Within r2SCAN, AuGe2SiP4 [Fmm2] is found to have a crystal density of 5.057 g/cm3 and a mean nearest-neighbour (NN) spacing of 2.317 Å.
Within a learned potential, a-(Al2O3)0.317(SiO2)0.621(Ta2O5)0.062 is found to have a density (d) of 2.982 g/cm3, a number density of 71.849 atoms/nm³ and a mean cation coordination number of 4.233.
ScCuIn2 [I4/mmm, tetragonal] was studied in r²SCAN+rVV10, where its crystal density equals 7.34 g/cm3, its energy relative to competing phases equals 11 meV per atom, its atomization energy per atom equals 3.80 eV atom⁻¹ and its DOS at EF equals 0.28 per eV per atom.
Within r2SCAN, half-Heusler ZrIrSb is found to have a crystal density of 10.61 g/cm3, an energy relative to competing phases of -350 meV per atom and an atomization energy per atom of 6.23 eV atom⁻¹.